Within r²SCAN+rVV10, Fe1 Rh1 Se2 [P-4m2, No. 115] is found to have a mean Bader basin volume (Fe) of 11.2 Å³, a mean Bader basin volume (Rh) of 17.8 Å³ and a mean Bader basin volume (Se) of 25.5 Å³.
BiInS3 [P21/m] (at 300 K) was studied in r²SCAN+rVV10, where its median free path (heat carriers) equals 25 nm, its median speed (heat carriers) equals 1.7 km/s and its median lifetime (heat carriers) equals 14 ps.
Within HSE06 hybrid DFT, Fe2PtNiN [P4/mmm] (at 15 GPa) is found to have a theoretical band gap of 0.0 eV.
Within r2SCAN meta-GGA, Ca1 Ga1 Mg14 [Amm2, No. 38] is found to have a states at the Fermi level per eV per atom of its element (Ca 3d) of 0.88, a states at the Fermi level per eV per atom of its element (Ga 4s) of 0.057 and a states at the Fermi level per eV per atom of its element (Ga 4p) of 0.53.
Within HSE06 hybrid DFT, a missing O atom (V(O)) in Hf1 O4 Si1 [I41/amd, No. 141] (remark: some electrons of v_O(-3) may be the host's own) is found to have a net spin moment (charge -3) of 1 μB.
Within r²SCAN+SOC, negative charge carriers (e⁻) in frohbergite (FeTe2) (remark: The undoped crystal's own electrons and holes change the coefficient by 10 μV/K or more up to 10¹⁹ per cm³ at 600 K and up to 10²⁰ at 900 K, and the second set's often at heavier doping and lower temperature too. Those values, of which some even have their sign reversed, hang on the gap, and on giving electrons and holes the same relaxation time. r2SCAN usually makes a gap too narrow) is found to have a Seebeck coefficient at 900 K (doping 1e+18 per cm³) of 54 μV/K, a Seebeck coefficient at 900 K (doping 1e+19 per cm³) of -23 μV/K, a Seebeck coefficient at 900 K (doping 1e+20 per cm³) of -359 μV/K and a Seebeck coefficient at 900 K (doping 1e+21 per cm³) of -243 μV/K.
Within GGA-PBEsol, Ir3 O8 Ti1 [P2, No. 3] is found to have a magnetic moment of 0.0 μB per atom.
Br6 K1 Mn1 Na2 [P1, No. 1] was studied in r²SCAN+U+rVV10, where its Curie temperature equals 7.4 K, its mean field temperature equals 11 K, its Curie Weiss temperature equals 11 K, its magnon bandwidth equals 2.4 meV, its spin wave stiffness equals 9.1 meV Å² and its exchange stiffness equals 0.05 pJ/m.
C21H18O [P-1, No. 2] was studied in r²SCAN+rVV10, where its theoretical least direct gap equals 3.01 eV.
Within r²SCAN+SOC, Al1 Pd4 V1 [P4/mmm, No. 123] is found to have a magnetic anisotropy constant of 0.18 MJ/m³ and a magnetic anisotropy energy of 0.097 meV per magnetic atom.
Within r2SCAN meta-GGA, F5 Sb1 Zn1 [Cc, No. 9] is found to have an electron density of states mass of 1.4 m_e, an effective density of conduction states at 300 K of 4e+19 per cm³, a distance to the next conduction band of 0.92 eV, a hole mass of 3.0 m_e, a hole density of states mass of 4.1 m_e and an effective density of valence states at 300 K of 2.1e+20 per cm³.
Cu1 Fe1 Mn1 Te3 [P21/m, No. 11] was studied in r²SCAN+rVV10, where its states at Fermi level with spin-orbit coupling equals 0.35 per eV per atom.